Simulation summary

The (110) surface plane of Dy$_{2}$CdS$_{4}$ (Fd$\bar{3}$m, #227) (terminated by a half layer of Dy over S) was studied in r2SCAN+rVV10 (remark: 4f levels left out), where its position of filled surface states above the valence band edge equals 0.67 eV and its isotropic part of the surface stress tensor (positive for tension) equals 0.2 N/m.

SrMg$_{2}$Bi$_{2}$ (P$\bar{3}$m1, #164) was studied in r2SCAN and r2SCAN+rVV10, where its ε(0) equals 15.5.

Within r2SCAN, Ta$_{5}$Mo$_{2}$ (C2/m, #12) is found to have a theoretical VBM–CBM gap of 0.00 eV.

Within HSE06, ordered Cd$_{0.6}$Zn$_{0.4}$S$_{0.2}$Te$_{0.8}$ (Cm, #8) is found to have a lowest optical phonon frequency at Γ (imaginary shown as negative) of 35.38 cm^-1.

Within r2SCAN, Zr$_{3}$NiCu$_{2}$ (Cmmm, #65) is found to have an average Bader volume of Zr of 15.4 Å³, an average Bader volume of Ni of 19.0 Å³ and an average Bader volume of Cu of 18.3 Å³.

Within a search for hops corrected in HSE06 (with a learned potential, which alone relaxed some or all structures), BaCo$_{2}$V$_{2}$O$_{8}$ (I4$_{1}$/acd, #142) is found to have a HSE06-calculated migration energy E$_{m}$ of Cu_i along the easiest route of 1.007 eV.

Sr$_{3}$Y$_{2}$BiCu$_{3}$FeO$_{12}$ (Amm2, #38) was studied in r2SCAN+U, where its electron band mass equals 1.10 mₑ.

TiTaMnIr (F$\bar{4}$3m, #216) was studied in AM05, where its mean density of states in a window of roughly ±0.2 eV centred on E$_{F}$ equals 1.100 states/eV per atom, its Fermi-surface average of v$_{F}$ equals 2.792 10⁵ m/s, its electron spin polarization in an energy window around E$_{F}$ equals 24.12 % and its maximum site-projected spin moment equals 0.281 μ_B.

rock-salt TiC (Fm$\bar{3}$m, #225) was studied in AM05, where its elastic stiffness c33 equals 562 GPa, its elastic stiffness c44 equals 173 GPa and its elastic stiffness c66 equals 173 GPa. Experiment gives it a C44 of 178 GPa (single crystal, 298 K).

TiV2C3 (C2/m) was studied in r2SCAN (remark: metallic, and in good metals electrons carry most of the heat), where its electronic thermal conductivity from the Wiedemann–Franz law at 300 K equals 19 W/m-K, its bulk-to-shear modulus ratio equals 1.38, its speed of longitudinal sound waves equals 10.4 km s⁻¹, its shear-wave speed c$_{s}$ equals 6.29 km s⁻¹, its mean sound speed equals 6.95 km s⁻¹, its T$_{Debye}$ equals 984 K and its κ$_{min}$ equals 2.9 W/m-K.

Within r2SCAN, La$_{3}$AuGe$_{3}$ (Imm2, #44) is found to have a ρλ figure of merit along the worst transport axis of 378 ×10⁻¹⁶ Ω m².

Within r2SCAN, La3Zn (P4/mmm) is found to have a ρλ figure of merit along the worst transport axis of 71.3 ×10⁻¹⁶ Ω m².

A (110) slab of PtAu$_{3}$ (film thickness ~8 Å, {100}-oriented with respect to the parent cubic axes, Ag in place of the outermost Au) was studied in HSE06, where its theoretical VBM–CBM gap equals 0.00 eV.

Ca$_{2}$CoRh$_{4}$B$_{4}$ (Fmmm, #69) was studied in r2SCAN, where its absorptive part ε$_{2}$ of the interband dielectric function averaged from 800 to 2500 nm equals 21.

Within r2SCAN with HSE06's shift, amorphous silicon-tellurium (31 at.% Si and 69 at.% Te) (remark: a learned potential made the glass) is found to have a refractive index (1550 nm) of 2.976.

BeMnSi$_{2}$O$_{6}$ (C2/c, #15) was studied in r2SCAN+U, where its Néel point equals 5.8 K, its mean-field estimate of the ordering temperature equals 11 K, its Curie-Weiss temperature θ$_{CW}$ equals 6.1 K, its spin wave (SW) bandwidth W$_{SW}$ equals 2.1 meV, its maximum spin-wave velocity equals 0.19 km s⁻¹ and its minimum spin-wave velocity equals 0.16 km s⁻¹.

Within r2SCAN+U, CdNpTiO$_{6}$ (P$\bar{3}$1c, #163) is found to have a formation energy relative to the convex hull of 40 meV per atom and a density ρ of 6.98 g/cc.

A H interstitial (H$_{\mathrm{i}}$) in Mg$_{2}$ZnN$_{2}$ (I4/mmm, #139) was studied in r2SCAN with HSE06 band edges, where its transition level (+1/-1) above E$_{v}$ equals 1.01 eV and its transition level (+1/-1) below E$_{c}$ equals 0.32 eV.

Within HSE06 + SOC, conduction electrons in Ag$_{3}$InGa$_{2}$Se$_{6}$ (I$\bar{4}$, #82) is found to have a S (900 K, doping 1e+18 cm⁻³) of -368 μV/K, a S (900 K, doping 1e+19 cm⁻³) of -184 μV/K and a S (900 K, doping 1e+20 cm⁻³) of -59 μV/K.

Within r2SCAN, LiAgGe (P6$_{3}$/mmc, #194) (spin-orbit: if heavy) is found to have an ω$_{log}$ (r2SCAN, with any SOC correction) of 7.1 meV, a defect-free London length λ$_{L}$ calculated with r2SCAN, including the spin-orbit correction if any of 42 nm, a clean-limit coherence length (r2SCAN, with any SOC correction) of 201 nm, a relative width of the superconducting gap distribution on the Fermi surface in r2SCAN, with any spin-orbit coupling correction of 55 % and an electron–phonon coupling constant times mean square phonon energy (r2SCAN, including any spin–orbit correction) of 124 meV².

Within r2SCAN+rVV10, a neutral Sb vacancy (V$_{\mathrm{Sb}}$) in Bi$_{2}$SbTe$_{3}$ (P$\bar{3}$m1, #164) is found to have a total magnetic moment difference (cell with one vacancy minus perfect cell) of 1.7 μ_B.

Within r2SCAN, Pd$_{2}$In$_{2}$O$_{7}$ pyrochlore is found to have an average ħω_LO of 40 meV.

Within r2SCAN, CaY$_{5}$Se$_{6}$ (C2/m, #12) is found to have an average volume per atom of 24.1 Å^3/atom.

CdHgZnS$_{3}$ (Imm2, #44) was studied in HSE06, where its theoretical VBM–CBM gap equals 1.69 eV.

Within rVV10, Zr2SSeTe2 (P3m1) (remark: without LO-TO splitting) is found to have a highest-frequency Γ mode without LO–TO splitting of 292 cm^-1.

Within r2SCAN with HSE06 band edges, a Nb substitutional on Ti (Nb$_{\mathrm{Ti}}$) in dolomite-type BaTi(BO$_{3}$)$_{2}$ (R$\bar{3}$, #148) (remark: further charges may be stable; The perfect crystal gains by a distortion that a defect or a carrier set off in another calculation, so it is probably unstable at 0 K, and these numbers are for the undistorted form) is found to have a zero-phonon line (ZPL) for hole capture at q = 0 of 3.26 eV, a reorganisation energy λ for hole capture by a centre of charge 0 of 0.86 eV, a mean phonon energy ħω for hole capture at q = 0 of 112 meV, a PL band maximum ħω_max for radiative capture of a VBM hole in charge state 0 of 2.41 eV and a full width at half maximum of the emission band at 300 K for hole capture at charge 0 of 0.74 eV.

Sc$_{2}$N (Fd$\bar{3}$m, #227) was studied in Meep, on r2SCAN, where its wire grid polarizer contrast ratio at 365 nm equals 11.9 dB and its TM transmittance of the wire-grid polarizer at 365 nm equals 66 %.

rhombohedral CaGa$_{2}$As$_{2}$(10$\bar{1}$4) deposited on cubic C(100) was studied in r2SCAN+rVV10 with HSE06 band edges, where its barrier height for holes going from CaGa$_{2}$As$_{2}$ to C equals 1.42 eV and its barrier height for electrons going from C to CaGa$_{2}$As$_{2}$ equals -3.48 eV.

Within r2SCAN+D3(BJ), a neutral native Ba interstitial (Ba$_{\mathrm{i}}$) in BaRhBiO$_{6}$ (P312, #149) (calculated in a cell of 27 atoms) is found to have a total spin magnetic moment of the cell of 4 μ_B and a maximum site-projected spin moment of 0.709 μ_B.

Fe$_{5}$F$_{18}$ (P$\bar{3}$1m, #162) (temperature: 300) was studied in Boltzmann equation in r2SCAN+U (remark: without scattering by spins), where its average lattice thermal conductivity at 300 K (r2SCAN+U) equals 2.63 W/m-K, its lowest directional κ$_{L}$ at 300 K (r2SCAN+U, phonon BTE) equals 2.04 W/m-K and its ratio of κ$_{ph}$ along the most conductive direction to that along the least conductive (300 K, Boltzmann equation, r²SCAN+U) equals 1.87.

ordered Cs$_{1.5}$Na$_{0.5}$ZnSn (Pm, #6) was studied in r2SCAN shifted to the HSE06 gap, where its long-wavelength refractive index equals 3.19, its high-frequency dielectric constant equals 10.2, its refractive index at a wavelength of 589 nm equals 3.13, its birefringence Δn at long wavelengths equals 0.721, its optical anisotropy Δn (589 nm) equals 0.801 and its absorption threshold for vertical transitions at α = 1 μm⁻¹ equals 0.76 eV.

Within r2SCAN with HSE06 band edges, O vacancy in β-Zn2V2O7 (C2/m) (site 2c at 0 0 0.5) (remark: further charges may be stable; The perfect crystal gains by a distortion that a defect or a carrier set off in another calculation, so it is probably unstable at 0 K, and these numbers are for the undistorted form) is found to have a zero-phonon line (ZPL) for hole capture at q = +1 of 3.36 eV, a reorganisation energy λ for hole capture by a centre of charge +1 of 1.27 eV, a mean phonon energy ħω for hole capture at q = +1 of 60 meV, a lower bound to the Huang-Rhys S factor for hole capture at a centre in charge state +1 of 21.2, a classical barrier for nonradiative hole capture in charge state +1 of 0.87 eV and a PL band maximum ħω_max for radiative capture of a VBM hole in charge state +1 of 2.10 eV.